Calculated properties

Q: What does r2SCAN give for WMnFe4 (F-43m)?
A: The density of states at the Fermi level is 0.60 per eV per atom.